Compound	Space group	Case	experiment	Theory	Remark	Result
oxygen	Cmcm, no. 63	relaxed from P-1	O2 (γ, Pm-3n): bulk modulus = 2.24 GPa (54 K, calculated from measured elastic constants)	r2SCAN+D3(BJ)	-	bulk modulus B_0 16 GPa
Cu2NiAl3	P4/mmm, no. 123	-	-	hybrid DFT (HSE06)	-	calculated bandgap 0.00 eV
V5Fe	Cmmm, no. 65	-	-	DFT-PBEsol	-	lowest zone-centre optic mode frequency (negative when imaginary) 156.7 cm⁻¹
Ag2SnSe2	R-3m, no. 166	-	-	DFT (r2SCAN)	-	Fermi-level DOS projected onto Ag 4d orbitals (per eV per Ag atom) 0.018; Fermi-level DOS projected onto Sn 5s orbitals (per eV per Sn atom) 0.064; Fermi-level DOS projected onto Sn 5p orbitals (per eV per Sn atom) 0.058; Fermi-level DOS projected onto Se 4p orbitals (per eV per Se atom) 0.11
BaCuTe2	P4/nmm, no. 129	-	-	DFT-PBEsol	-	bulk modulus B_0 41 GPa
CaZrN2	R-3m, no. 166	ε_biax = -0.5% in the (0001) plane	-	hybrid DFT (HSE06)	-	calculated bandgap 1.39 eV
ZrSi4C5	I-4	on the lattice of TiSi4C5	-	DFT (r2SCAN)	-	lowest zone-centre optic mode frequency (negative when imaginary) 239.1 cm⁻¹
rubidium tetrafluoroaluminate	P4/mbm, no. 127	electrons	-	HSE06 + spin-orbit coupling	-	(PF/τ)_max (300 K) 2.9 ×10¹⁰ W/(m K² s); (PF/τ)_max (600 K) 8.2 ×10¹⁰ W/(m K² s); (PF/τ)_max (900 K) 15 ×10¹⁰ W/(m K² s)
Ca8PtAg2	Cm, no. 8	-	-	DFT (r2SCAN)	-	worst-axis ρ_0λ 34.6 ×10⁻¹⁶ Ω m²
Ra4CaMn2MoO12	R3m	-	-	r2SCAN+U	-	electron density-of-states effective mass 11 m_e; effective density of states in the conduction band at 300 K 9.3e+20 per cm³; CB1–CB2 separation within the CBM spin channel 0.01 eV; effective mass of a hole (m*_h) 24 m_e; valence-band density-of-states effective mass 13 m_e; valence-band effective DOS at 300 K 1.2e+21 per cm³
La2WCrC3	Cm, no. 8	-	-	DFT (r2SCAN)	-	size of the spin moment per chromium atom with spin-orbit interaction included 1.62 μ_B
FeOF3	P-1, no. 2	-	-	r2SCAN+U+rVV10	-	second-order elastic constant C11 218 GPa; second-order elastic constant C12 17.3 GPa; second-order elastic constant C13 5.9 GPa; second-order elastic constant C22 144 GPa; second-order elastic constant C23 3.9 GPa; second-order elastic constant C33 10.3 GPa
C6H12MnO14P2	P-1, no. 2	-	-	r2SCAN+U+rVV10	-	m_e* 3.70 m_e
P-6m2 MoP(10-10) on P42/mmc PtS(101)	-	-	-	r2SCAN+rVV10	this method failed a lab check: work of separation	interface separation energy 1.41 J/m²
CuGaOS	P21/c	N on O's site	-	r2SCAN with HSE06 band edges	-	trap level E_t − E_v (0/-1) 0.13 eV; trap depth E_c − E_t (0/-1) 1.21 eV
spinel Li2ZnMn3O8	-	-	-	r2SCAN+U	-	K/G 2.00; longitudinal wave velocity 7.22 km/s; v_t 3.96 km/s; average elastic wave velocity v_m 4.41 km/s; θ_D 615 K; κ_min 1.9 W/m·K